Computed values

r2SCAN with hybrid band edges gives the Dy0.6Ga0.4O1.5/Si interface (remark: a learned potential made the glass; this method failed its lab check; 4f levels left out) an electron barrier of 1.11 eV and a hole barrier of 3.107 eV.
HSE06 + spin-orbit coupling gives GaN/InxAl1−xN (x = 0.375) on a (0001) GaN substrate a calculated first layer's gap of 3.223 eV.
optPBE-vdW predicts that NiPtBi2O8 in P2/m (remark: doubtful: the average over energy may be far from the value at the Fermi level itself, and can even change the other way) has a density of states within about 0.4 eV of the Fermi level of 0.347 states/eV per atom.
r2SCAN predicts that RhAuZn4 in Immm has an energy of formation of -0.26 eV/atom.
HSE06 + spin-orbit coupling gives BiInTe in Pnma a undoped Seebeck coefficient (300 K) of -282 μV/K, a undoped Seebeck coefficient (600 K) of -162 μV/K and a undoped Seebeck coefficient (900 K) of -128 μV/K.
r2SCAN+rVV10 predicts that BaTl2Sb in P4mm has a band centre from the Fermi level (filled shells, Sb 5s) of -8.92 eV, an electrons per atom (filled shells, Sb 5p) of 4.0 and a band centre from the Fermi level (filled shells, Sb 5p) of -2.11 eV.
r2SCAN+rVV10 gives Ba4Fe2S4I5 in I4/m (300 K) a lattice thermal conductivity within one 100 nm grain (a) of 0.68 W/(m K), a lattice thermal conductivity within one 100 nm grain (b) of 0.68 W/(m K) and a lattice thermal conductivity within one 100 nm grain (c) of 1.1 W/(m K).
r2SCAN+U predicts that RbVOF3 in Pbam has a bulk over shear modulus of 1.77, a longitudinal sound speed of 4.23 km/s, a transverse sound speed of 2.40 km/s, a mean sound speed of 2.67 km/s, a Debye temperature of 315 K and a minimum lattice thermal conductivity of 0.79 W/(m K).